| Formula | Space group | System | Method | Remark | Substitution energy [eV] |
|---|---|---|---|---|---|
| BaNbP2O8 | C2/m, #12 | sulfur substituting for oxygen (site 2 of 3), 1 in 24 | r2SCAN+D3(BJ) | - | 2.81 |
| Cu2CdSiS4 | Pmn21 | Se substituting for Cu, 1 in 8 | DFT-PBEsol | - | 2.31 |
| NbMo4 | I4/m, #87 | zirconium substituting for niobium, 1 in 5 | DFT (r2SCAN) | - | 0.31 |
| Y5Ge3 | P63/mcm, #193 | magnesium substituting for germanium, 1 in 12 | hybrid DFT (HSE06) | - | 3.23 |
| cinnabar CdTe | P3121 | Ca substituting for Cd, 1 in 12 | DFT (r2SCAN) | - | -2.32 |
| Ag2GeS3 | Cm, #8 | magnesium substituting for silver, 1 in 12 | DFT (r2SCAN) | doubtful | -1.86 |
| LaAgSb | P63/mmc, #194 | germanium substituting for antimony, 1 in 12 | PET-MAD-S 1.6 (machine-learned potential) | - | 0.52 |
| SnGe3O8 | C2 | Ga substituting for Ge (site 2 of 2), 1 in 6 | DFT (r2SCAN) | - | 2.29 |
| Ti5NbC3N3 | P3m1, #156 | fluorine substituting for nitrogen (site 3 of 3), 1 in 12 | r2SCAN+D3(BJ)-ATM | doubtful | -0.77 |
| ZnAlNO | Pca21, #29 | carbon substituting for nitrogen, 1 in 8 | DFT-PBEsol | - | 4.72 |
| ScSCl | Pmmn, #59 | tin substituting for scandium, 1 in 8 | rev-vdW-DF2 | doubtful | 4.79 |
| ZrTiTa2Si8 | C2, #5 | niobium substituting for tantalum, 1 in 6 | SG4 | doubtful: it includes the strain energy of another functional's geometry | -0.41 |
| In3Al3As4Sb2 | Cm, #8 | lead substituting for indium (next to 2 As and 2 Sb), 1 in 9 | vdW-DF3-opt1 | doubtful: it includes the strain energy of another functional's geometry | 0.99 |
| Ti4CrCN4 | R3m | Pb substituting for Ti (site 2 of 4), 1 in 16 | MS0 | doubtful: it includes the strain energy of another functional's geometry | 9.58 |
| iridium | I4/mmm, #139 | substitutional rhenium dopant, 1 in 36 | hybrid DFT (HSE06) | - | -0.88 |
| NbS | P3m1 | Pd substituting for Nb, 1 in 18 | DFT-PBEsol | - | 1.19 |
| ferroelectric RDP | - | sulfur substituting for oxygen (next to 1 H and 1 P), 1 in 16 | r2SCAN+D3(BJ)-ATM | - | 3.07 |
| GeSi8C | Imm2, #44 | phosphorus substituting for silicon (site 5 of 8), 1 in 40 | r2SCAN+SOC | doubtful: it includes the strain energy of another functional's geometry | -0.03 |
| β-MoGe2 | I4/mmm | Au substituting for Ge, 1 in 18 | r2SCAN-L | doubtful: it includes the strain energy of another functional's geometry | 1.61 |
| Pt3In2 | P63/mmc, #194 | sodium substituting for indium (site 2 of 3), 1 in 16 | SG4 | doubtful: it includes the strain energy of another functional's geometry | 1.90 |
| HfNbNiGe2 | C2/m, #12 | tungsten substituting for hafnium, 1 in 6 | DFT (r2SCAN) | - | 2.56 |
| MgCo6P4 | P-6m2, #187 | chlorine substituting for phosphorus (9-fold site), 1 in 12 | DFT (r2SCAN) | - | 5.07 |
| Ca2Ni12P7 | P-6, #174 | strontium substituting for calcium (15-fold site), 1 in 4 | rVV10 | doubtful: it includes the strain energy of another functional's geometry | 0.70 |
| GaPO2S2 | P1, #1 | arsenic substituting for phosphorus, 1 in 6 | DFT (r2SCAN) | - | 2.42 |